CaBeAlSiSb in P3m1; Meep, on r²SCAN; WGP ER (λ = 365 nm) 50.0 dB; pass-axis transmittance of the wire grid at 365 nm 59 %
Al1 Ga1 Ru1 in I4mm; Meep, on r²SCAN; WGP ER (λ = 365 nm) 50.9 dB; pass-axis transmittance of the wire grid at 365 nm 60 %
As4 Fe2 Ir1 Ni1 Ta1 Ti3 in Cm; Meep, on r²SCAN with the gap of HSE06; WGP ER (λ = 365 nm) 52.1 dB; pass-axis transmittance of the wire grid at 365 nm 59 %
Ge2 Sc5 Te2 in Cmce; Meep, on r²SCAN+rVV10; WGP ER (λ = 365 nm) 22.1 dB; pass-axis transmittance of the wire grid at 365 nm 66 %
BaRh2B2 in I4/mmm; Meep, on r²SCAN; WGP ER (λ = 365 nm) 21.2 dB; pass-axis transmittance of the wire grid at 365 nm 66 %
ordered SbTe0.5Se2.5 in Cmcm; Meep, on r²SCAN+D4; WGP ER (λ = 365 nm) 25.4 dB; pass-axis transmittance of the wire grid at 365 nm 65 %
In5 Lu5 Se2 Te8 in R-3m, gap: HSE06, wavelength: 365, period: 100, width: 30, height: 180; Meep, on r²SCAN with the gap of HSE06; WGP ER (λ = 365 nm) 64.9 dB; pass-axis transmittance of the wire grid at 365 nm 52 %
Hf1 Mn2 in P6_3/mmc; Meep, on r²SCAN; WGP ER (λ = 365 nm) 30.4 dB; pass-axis transmittance of the wire grid at 365 nm 66 %